Simulation summary

- rhombohedral Au3InSn3 (R-3): r2SCAN meta-GGA Au 5d partial density of states at the Fermi level per eV per Au atom 0.089, In 5s partial density of states at the Fermi level per eV per In atom 0.18, In 5p partial density of states at the Fermi level per eV per In atom 0.29, Sn 5s partial density of states at the Fermi level per eV per Sn atom 0.077, Sn 5p partial density of states at the Fermi level per eV per Sn atom 0.44
- cubic Ba2NF (Fd-3m): r2SCAN meta-GGA energy above the ground-state hull 0.0 meV atom⁻¹, cohesive energy of the solid 4.40 eV/atom, crystal density 5.58 g/cm³
- tetragonal Ca2YMg5 (I4/mmm): r2SCAN meta-GGA reflection dip wavelength λ_dip 420 nm, dip reflectance 57 %
- orthorhombic SiSe2 (Ibam), point defect Br_Se: DD-RSH-CAM zero-phonon energy for hole capture at a centre of charge 0 2.00 eV, relaxation energy for hole capture in charge state 0 1.12 eV, average phonon energy for hole capture in charge state 0 21 meV, S (Huang–Rhys, lower bound) for h⁺ capture at q = 0 54.3, classical activation barrier to radiationless hole capture at a centre of charge 0 0.17 eV, E_em (radiative h⁺ capture, initial charge 0) 0.87 eV
- zinc blende CuBr: r2SCAN meta-GGA square root of the per-axis mean-square displacement (MSD) of Cu at 0 K 0.064 angstrom, square root of the per-axis mean-square displacement (MSD) of Br at 0 K 0.050 angstrom
- cubic In7Ga (Fm-3m): r2SCAN meta-GGA interband imaginary permittivity ε″ at 0.5 eV 78, interband imaginary permittivity ε″ at 0.75 eV 33, interband imaginary permittivity ε″ at 1 eV 25, interband imaginary permittivity ε″ at 1.25 eV 27, interband imaginary permittivity ε″ at 1.5 eV 42, interband imaginary permittivity ε″ at 2 eV 14
- hexagonal Zr5GeSb3 (P6_3/mcm), point defect V_Ge^{0}, Ge-rich regime: r2SCAN meta-GGA defect formation energy without geometry optimisation 1.46 eV, total magnetic moment change ΔM 0.0 μB
- Rb3LiU3S8 (R-3m): r2SCAN+rVV10 density of states effective mass for electrons 6.4 m0, effective density of states for electrons at T = 300 K 4.1e+20 per cm³, ΔE to next CB (same spin) 0.02 eV, energy offset to the CBM of the other spin channel 0.91 eV, valence-band hole effective mass 8.6 m0, hole DOS mass m_dh 8.1 m0
- monoclinic BaAu11Al (C2/m): r2SCAN meta-GGA avg. Bader vol. (Ba) 23.5 Å^3, avg. Bader vol. (Au) 20.3 Å^3, avg. Bader vol. (Al) 6.7 Å^3
- tetragonal HfTi3C2N2 (P4/mmm), point defect V_N^{0} (next to 2 Hf and 4 Ti), 32-atom simulation cell: DFT-LDA mean density of states in a window of roughly ±0.4 eV centred on E_F 0.309 states/eV per atom
- monoclinic La4Ag3Au (Pm): r2SCAN meta-GGA ω_p 2.32 eV, √⟨v_F²⟩ 3.11 ×10⁵ m/s, interconnect figure of merit ρλ 31.0 ×10⁻¹⁶ Ω m², lowest Drude plasma frequency 2.17 eV, largest principal value of ω_p 2.43 eV, ρ_0λ along the best axis 29.2 ×10⁻¹⁶ Ω m²
- tetragonal Cd5OS4 (I-4m2): r2SCAN meta-GGA largest thickness-shear coupling k² 8.7 %, largest effective transverse piezoelectric coefficient of a clamped film 0.52 C m⁻², largest energy harvesting figure of merit e_31,f²/ε 3.0 GPa